Simulation summary

At the r2SCAN and r2SCAN+rVV10 level, BaAgBiS3 (space group P21/m) shows a static dielectric constant of 38.3.
At the r²SCAN level, CuSc5S8 (space group F-43m) shows a static dielectric constant of 14.6.
At the r2SCAN and r2SCAN+rVV10 level, Ruddlesden-Popper Ba3Zr2S7 (space group I4/mmm) shows a static dielectric constant of 49.7.
At the GGA-PBEsol level, AgCdIrH6 (space group F-43m) shows a static dielectric constant of 33.4.
At the r²SCAN level, MgScRhO4 (space group Imma) shows a static dielectric constant of 12.1.
At the r2SCAN and r2SCAN+rVV10 level, Ba3PtS2 (space group Immm) shows a static dielectric constant of 14.2.
At the GGA-PBEsol level, zinc metagermanate (ZnGeO3) (space group Amm2) shows a static dielectric constant of 7.1.
According to GGA-PBEsol, Li2BeSiSe4 (space group I-4) has a static dielectric constant of 7.9.
According to r²SCAN, Cu2BeSiS3Se (space group Cm) has a static dielectric constant of 8.9.
At the revPBE+D3 level, K2Mo2O7 (space group P-1) shows a static dielectric constant of 10.5. In the lab, it shows a static permittivity of 7.5 (ceramic, microwave, conventionally sintered).
According to r²SCAN, zircon-type scandium phosphate has a static dielectric constant of 11.0.
At the r2SCAN and HSE06 level, CuMg2O3 (space group C2/m) shows a static dielectric constant of 12.7.
At the GGA-PBEsol level, Zn6TiO8 (space group Fm-3m) (-1.5% [111] uniaxial strain) shows a static dielectric constant of 29.4.
According to r2SCAN and r2SCAN+rVV10, cubic gallium antimonide has a static dielectric constant of 16.3. In the lab, it shows a static permittivity of 15.7 (cubic).
According to r²SCAN, NaAlP2S6 (space group Fdd2) has a static dielectric constant of 7.0.
According to r²SCAN, ordered CuIn0.5Al0.5Se1.5S0.5 (space group P1) has a static dielectric constant of 10.6.
According to r²SCAN, zinc-blende ZnO has a static dielectric constant of 9.3. Experimentally, ZnO (wurtzite, P63mc) has a static permittivity of 8.5 (averaged).
According to r2SCAN+U and HSE06, RbW3Cl9 (space group P-3) has a static dielectric constant of 6.0.
At the r2SCAN and r2SCAN+rVV10 level, ordered Mg0.4Cd0.6Te0.2S0.8 (space group I-4m2) shows a static dielectric constant of 8.3.
According to r²SCAN, rock-salt CdS (space group Fm-3m) has a static dielectric constant of 29.0. When CdS (wurtzite, zincblende) is measured, the static permittivity is 8.9 (300 K).
According to r2SCAN, with HSE06's ε∞, Na2MnGeO4 (space group Pc) has a static dielectric constant of 5.9.
According to r2SCAN and HSE06, La2Cu(SeO3)4 (space group P21/c) has a static dielectric constant of 9.2.
According to r2SCAN and r2SCAN+rVV10, stannous sulfate (SnSO4) (space group P-1) has a static dielectric constant of 21.4.
At the GGA-PBEsol level, LiMg2AlSe4 (space group I-4) shows a static dielectric constant of 7.4.